DFT results

crystal & symmetry & functional & remark & net magnetic moment [μB per formula unit] \\
\hline
CuCr2F7 & No. 15 & PBE+U & - & 0.00 \\
HfW2N & No. 139 & r2SCAN meta-GGA & - & 0.00 \\
Sc4NiAg3 & No. 123 & r2SCAN meta-GGA & - & 0.00 \\
NbTiO4 & No. 119 & DFT (PBE) & - & 0.63 \\
BaLa2O4 & No. 227 & HSE06 hybrid DFT & - & 0.00 \\
CrGeF6 & No. 148 & HSE06 hybrid DFT & another spin order may be lower & 4.0 \\
Y12Si5S28 & No. 143 & r2SCAN meta-GGA & - & 0.00 \\
chalcopyrite MgSiP2 & I-42d & r2SCAN+rVV10 & - & 0.00 \\
LiCaCoF6 & P-31c & r2SCAN meta-GGA & - & 0.00 \\
PdRhO4 & No. 65 & DFT (PBEsol) & the magnetic order is undecided & 0.00 \\
LaPdSb & No. 186 & r2SCAN meta-GGA & - & 0.00 \\
CaZnN & No. 129 & DFT (PBEsol) & - & 0.00 \\